[DFT-r2SCAN] Zr2S3 (space group P-31c): interband ε2 (0.5 eV) = 17, interband ε2 (0.75 eV) = 19, interband ε2 (1 eV) = 19, interband ε2 (1.25 eV) = 18, interband ε2 (1.5 eV) = 12, interband ε2 (2 eV) = 3.9
[PET-OMat-S (machine-learned potential)] In2Ga2AlAs5 (space group I-4m2, no. 119), -1.6% equibiaxial strain in (001): lowest optical phonon at the zone centre (negative if imaginary) = 44.36 cm⁻¹
[DFT-r2SCAN] Ca4N2Te (space group Cmcm): shear modulus = 35.1 GPa, Young's modulus = 88.2 GPa, Poisson ratio = 0.26, density = 3.52 g/cm³, hydrostatic bulk modulus = 60.5 GPa, universal anisotropy index = 0.39
[rev-vdW-DF2] WTa2S4Se2 (space group P3m1, no. 156): formation energy = -0.98 eV per atom
[r2SCAN+rVV10] PtSnSe4 (space group C2/m, no. 12): rms displacement at 298 K (Se, a) = 0.096 Å, rms displacement at 298 K (Se, b) = 0.086 Å, rms displacement at 298 K (Se, c) = 0.087 Å
[r2SCAN+rVV10] Eu2Br5 (space group P2_1/m, no. 11): magnetisation = 0.69 T, spin polarisation at Fermi level = 100 %
[r2SCAN+SOC] SrThBr6 (space group Pmma, no. 51), mobile electrons (remark: The electrons are so heavy that they may hop rather than move in bands, which the calculation assumes): Seebeck coefficient at 900 K (doping 1e+18 per cm³) = -804 μV/K, Seebeck coefficient at 900 K (doping 1e+19 per cm³) = -606 μV/K, Seebeck coefficient at 900 K (doping 1e+20 per cm³) = -407 μV/K, Seebeck coefficient at 900 K (doping 1e+21 per cm³) = -208 μV/K
[HSEsol] rock-salt VN (space group Fm-3m): density of states within about 0.2 eV of the Fermi level = 0.614 states/eV per atom, mean Fermi velocity = 6.186 10⁵ m/s
[DFT-r2SCAN] W2OsN (space group P-6m2, no. 187): shear modulus = 227 GPa, Young's modulus = 570 GPa
[DFT-HSE06] Ag6NbSbSe6Te2 (space group R3m, no. 160): formation energy = -0.30 eV per atom
[DFT-HSE06] ZrNbSn (space group I4/mmm, no. 139), +2% equibiaxial strain in (110): lowest optical phonon at the zone centre (negative if imaginary) = 87.69 cm⁻¹
[DFT-HSE06] amorphous Si36.36N18.18O45.45, Si-site Fe (FeSi), arithmetic mean over sites (remark: this method failed its lab check in oxides; a learned potential made the glass; HSE06 spreads holes too much in silica): effective correlation energy U (charge -1) = 3.37 eV
[PET-OMAD-S (machine-learned potential)] AgInSe2 (space group R-3m), +1.5% uniaxial strain along [1-100], other dimensions held: energy relative to the unstrained cell = 1.559 meV/atom, uniaxial stress, positive in tension = 1.509 GPa
[r2SCAN+rVV10 with HSE06 band edges] rubidium cadmium trichloride (RbCdCl3) (space group Pnma, no. 62), Rb vacancy defect (VRb), at the allowed chemical potentials that minimize its formation energy (remark: further charges may be stable): formation energy with Fermi level at valence band top (charge +1) = 1.59 eV, formation energy with Fermi level at valence band top (charge 0) = 1.55 eV, formation energy with Fermi level at valence band top (charge -1) = 3.16 eV
[BEEF-vdW] CoAuIn3 (space group P3m1), (11-20) surface, 9.0 Å film (remark: doubtful: it includes the strain energy of another functional's geometry): surface energy = 0.66 J/m²
[BEEF-vdW] HfSn2Te6 (space group P-3m1, no. 164), +2% equibiaxial strain in (0001): volume = 34.9 Å³ per atom